First-principles data

Cr4O8H3 (Pm, #6)
functional: PBE+U
unit cell volume: 126.3 Å³
number of formula units Z: 1

Sn6Se5Te (P-3m1, #164)
functional: PET-OMAD-S (machine-learned potential)
unit cell volume (12 atoms): 324.2 Å³
volume per atom: 27.02 Å³

Li2CrOCl5 (Cm)
functional: r2SCAN meta-GGA
unit cell volume (18 atoms): 402.1 Å³

Ga2AlPSb2 (I-4m2, #119)
functional: r2SCAN meta-GGA
unit cell volume: 311.8 Å³
number of atoms in the cell: 12

CsKTl2Pb2 (P4mm)
functional: SCAN+rVV10
unit cell volume: 229.0 Å³
number of formula units Z: 1

stannite-type HgCu2SiTe4
functional: PBEsol+U
unit cell volume: 438.4 Å³
number of formula units Z: 2
volume per atom: 27.40 Å³

LaCo2Ge (R-3m)
functional: DFT-LDA
unit cell volume (hexagonal axes): 202.2 Å³
number of formula units Z: 3

Fe2Se3 (Pmmn, #59)
functional: r2SCAN meta-GGA
unit cell volume (10 atoms): 251.3 Å³
volume per atom: 25.13 Å³

Zn4SbPN6 (Cm, #8)
functional: PET-OMAD-S (machine-learned potential)
unit cell volume: 278.9 Å³
number of formula units Z: 2

Ru5Zn2Te12 (Pmn2_1, #31)
functional: r2SCAN+rVV10
unit cell volume: 1810 Å³
number of formula units Z: 4
volume per atom: 23.82 Å³

Cu2NbTaSi4 (P4mm, #99)
functional: WC
unit cell volume (8 atoms): 110.6 Å³

CuAg6Se4 (I-42m, #121)
functional: r2SCAN meta-GGA
unit cell volume (Z = 2): 437.1 Å³